First-principles data

| formula | space group | case | method | result |
|---|---|---|---|---|
| Hf2GeSb | R3m, No. 160 | Bi replacing Sb (Bi_Sb), site fraction 1/13 | LDA | DOS near E_F (about ±0.4 eV) 0.527 states/eV per atom |
| Y4CdAuZn2 | P2/m | 2 + 2 superlattice | PBEsol | DOS near E_F (about ±0.4 eV) 0.820 states/eV per atom |
| RhCo8 | I4/mmm, No. 139 | neutral missing Co atom (v_Co) (next to 11 Co and 1 Rh), 27-atom simulation cell | GAM | DOS near E_F (about ±0.4 eV) 1.091 states/eV per atom; spin polarization P close to the Fermi level -75.11 %; total spin magnetic moment of the cell 43.5 μB; largest local magnetic moment (spin contribution) 1.872 μB |
| MgMnAu14 | P4/mmm, No. 123 | neutral H interstitial defect (H_i), 32-atom simulation cell | r2SCAN | DOS near E_F (about ±0.4 eV) 0.291 states/eV per atom; spin polarization P close to the Fermi level -8.36 %; total spin magnetic moment of the cell 9.189 μB; largest local magnetic moment (spin contribution) 4.451 μB |
| Cu2GeTe3 | Cm | Re substituting for Ge, 1 in 5 | HSE06 | DOS near E_F (about ±0.4 eV) 0.133 states/eV per atom |
| LaYBi2 | R-3m, No. 166 | - | r2SCAN | DOS near E_F (about ±0.4 eV) 0.124 states/eV per atom |
| A15 Nb3Pt | - | Sr replacing Nb (Sr_Nb), site fraction 1/24 | HSEsol | DOS near E_F (about ±0.4 eV) 0.686 states/eV per atom |
| Nb4Mo2Si3Ge | Cm | - | HISS | DOS near E_F (about ±0.4 eV) 0.442 states/eV per atom |
| CaAg4P2 | Cmmm | neutral Ca interstitial, 35-atom cell | BEEF-vdW | DOS near E_F (about ±0.4 eV) 0.235 states/eV per atom |
| Y2CdZn | Pmma, No. 51 | - | LDA | DOS near E_F (about ±0.4 eV) 0.934 states/eV per atom |
| IrRuPtNiSi4 | Ima2, No. 46 | - | r2SCAN | DOS near E_F (about ±0.4 eV) 0.326 states/eV per atom; mixing energy relative to Ir2PtNiSi4 and Ru2PtNiSi4 in the Amm2 structure -9.952 meV/atom |
| Zr2FeSi2 | C2/m, No. 12 | - | LDA | DOS near E_F (about ±0.4 eV) 0.648 states/eV per atom |
| CrHfAs2 | P-3m1, No. 164 | -1% isotropic strain within the (0001) plane | HSE06 | DOS near E_F (about ±0.4 eV) 0.319 states/eV per atom; largest local magnetic moment (spin contribution) 3.373 μB; strain energy E_s 2.064 meV/atom; mean in-plane stress (negative in compression) -1.860 GPa |
| RuZnSn4 | I4/mcm, No. 140 | neutral Sn-on-Zn antisite defect (Sn_Zn), 24-atom simulation cell | PBEsol | DOS near E_F (about ±0.4 eV) 0.393 states/eV per atom |
| Pd2B | Pnnm, No. 58 | - | r2SCAN | DOS near E_F (about ±0.4 eV) 0.253 states/eV per atom |
| CrPt6Ga | P4/mmm, No. 123 | neutral missing Pt atom (v_Pt) (next to 4 Cr and 8 Pt), 32-atom simulation cell | PBEsol | DOS near E_F (about ±0.4 eV) 0.875 states/eV per atom; spin polarization P close to the Fermi level 44.16 %; total spin magnetic moment of the cell 8.415 μB; largest local magnetic moment (spin contribution) 2.394 μB |
| Cr3W6Mo2 | C2/m, No. 12 | - | PBEsol | DOS near E_F (about ±0.4 eV) 0.721 states/eV per atom |
| HfTiC2 | R3m, No. 160 | B replacing C (B_C) (site 7 of 8), 12.5% B-doped | vdW-DF3-opt2 | DOS near E_F (about ±0.4 eV) 0.178 states/eV per atom |
| SrCaZn4Bi4 | C2/m, No. 12 | - | PBEsol | DOS near E_F (about ±0.4 eV) 0.100 states/eV per atom; Γ-point frequency of the computational cell's topmost phonon branch 160.9 cm⁻¹; mixing energy relative to CaZn2Bi2 and SrZn2Bi2 in the P-3m1 structure 2.981 meV/atom |
| A15 Ta3Au | - | Hf replacing Au (Hf_Au), site fraction 1/8 | GAM | DOS near E_F (about ±0.4 eV) 1.061 states/eV per atom |
| VNi2Al | P4/mmm, No. 123 | neutral vanadium-on-Ni antisite defect, 32-atom simulation cell | PBEsol | DOS near E_F (about ±0.4 eV) 0.874 states/eV per atom |
| ZrTi2N3 | P-3m1 | - | optB88-vdW | DOS near E_F (about ±0.4 eV) 0.397 states/eV per atom |
| Ti6Ga2P | P-62m | Mn substituting for Ti (12-fold site), 1 in 18 | r2SCAN | DOS near E_F (about ±0.4 eV) 0.735 states/eV per atom |
| Pd4NiPt | P1, No. 1 | - | HSE06 | DOS near E_F (about ±0.4 eV) 0.509 states/eV per atom; spin polarization P close to the Fermi level -43.27 %; largest local magnetic moment (spin contribution) 1.505 μB |